Calculated properties

| Compound | Space group | System | Method | Remark | Electronic specific-heat coefficient γ [mJ/(mol K²)] | expt. |
|---|---|---|---|---|---|---|
| Ti2Co3Cu3 | Fmmm, orthorhombic | - | PBEsol+DMFT | - | 6.120 | - |
| RbMoTeO6 | P-31m, trigonal | - | PBEsol+DMFT | - | 16.902 | - |
| Cr10MnCu | C2/m, monoclinic | - | PBEsol+DMFT | - | 59.74 | - |
| VTe2 | Pnnm | - | PBEsol+DMFT | not the ground state | 26.775 | - |
| B2 iron monosilicide (FeSi) | - | P = 9 GPa | PBEsol+DMFT | - | 2.000 | FeSi (cubic, P213): Sommerfeld coefficient 5.1 mJ/(mol K²) (linear term below 0.1 K, from defect-induced carriers) |
| Hf2NiAl3 | R-3m, rhombohedral | - | PBEsol+DMFT | - | 10.956 | - |
| SrRuIrSe6 | P312 | - | PBEsol+DMFT | - | 10.476 | - |
| Co2Pt2Ni3 | Cm, monoclinic | - | PBEsol+DMFT | - | 129.22 | - |
| LaRu2B2 | - | (010)-oriented film, about 9 Å thick, with neodymium in place of the outermost lanthanum | PBEsol+DMFT | - | 6.360 | - |
| Nb3Pd | Cmmm | (010) surface, 4.4 Å film | PBEsol+DMFT | - | 14.088 | - |
| Ta2NbV2N5 | P3m1 | - | PBEsol+DMFT | - | 1.62 | - |
| WIr | - | (110) film, about 8 Å thick ({100} on the underlying cubic axes), with Co for the outermost Ir | PBEsol+DMFT | - | 8.716 | - |
| Pt10NiPd | Cm, monoclinic | - | PBEsol+DMFT | - | 62.16 | - |
| CrIrSe | Cmcm, orthorhombic | keeping the CrIrTe lattice | PBEsol+DMFT | - | 3.921 | - |
| bcc molybdenum (Mo) | - | - | PBEsol+DMFT | - | 1.532 | Sommerfeld coefficient 1.83 mJ/(mol K²) |
| SrCa2LaNi | P4/mmm, tetragonal | - | PBEsol+DMFT | - | 7.195 | - |
| RhPtPd2Ga2 | Pmc2_1, orthorhombic | (1 1 0) surface, 3.6 Å thick film | PBEsol+DMFT | - | 13.902 | - |
| Mo2Ir3Co3 | Pm | +0.5% uniaxial strain along [100] | PBEsol+DMFT | - | 29.744 | - |
| Co2Ni | I4/mmm | (100) surface, 3.7 Å film | PBEsol+DMFT | - | 114.30 | - |
| YTi2Al6 | P6/mmm, hexagonal | keeping the YSc2Al6 lattice | PBEsol+DMFT | - | 13.896 | - |
| VW3N5 | Cm, monoclinic | - | PBEsol+DMFT | - | 14.130 | - |
| Nb3WB4 | Cm, monoclinic | - | PBEsol+DMFT | - | 5.216 | - |
| Fe7Re6 | R-3m, rhombohedral | - | PBEsol+DMFT | - | 69.99 | - |
| VPt2S6 | P-3m1, trigonal | P = 4 GPa | PBEsol+DMFT | - | 36.342 | - |
| WNbTe4 | Amm2, orthorhombic | - | PBEsol+DMFT | - | 9.924 | - |
| Ni2P | I4/mcm | - | PBEsol+DMFT | - | 4.941 | - |
| Sc2FeIr | P4/mmm, tetragonal | - | PBEsol+DMFT | - | 19.828 | - |
| TaCoCu4 | F-43m, cubic | - | PBEsol+DMFT | - | 4.746 | - |
| Ni3Sn-type Ti3In | - | (10-10) surface, 5.1 Å thick film | PBEsol+DMFT | - | 10.592 | - |
| VW3O8 | Imm2 | - | PBEsol+DMFT | - | 14.92 | - |
| SrAuNiBiSb | P4/nmm | - | PBEsol+DMFT | - | 5.505 | - |
| Rh2PtAl3 | P4/mmm, tetragonal | - | PBEsol+DMFT | - | 7.812 | - |